DFT results

BAs(110)–Tl interface | r2SCAN with HSE06 band edges (remark: this method failed a lab check: a barrier's change between two contacts on one III–V crystal; this method failed a lab check: a barrier's change between two nitrides or other such compounds on Si or Ge) | φ_Bn 1.58 eV | φ_Bp 0.18 eV
NbB(010) on top of monoclinic HfO2(11-1) | r2SCAN+rVV10 with HSE06 band edges (remark: this method failed a lab check: a barrier's change between two metals on one substrate) | φ_Bn 1.47 eV | φ_Bp 4.20 eV
CdS(000-1)–RhBi interface | r2SCAN with HSE06 band edges (remark: this method failed its lab check) | φ_Bn -0.04 eV | φ_Bp 2.20 eV
Mo(110) deposited on Al2O3(0001) (corundum structure) | r2SCAN+rVV10 with HSE06 band edges | φ_Bn 4.59 eV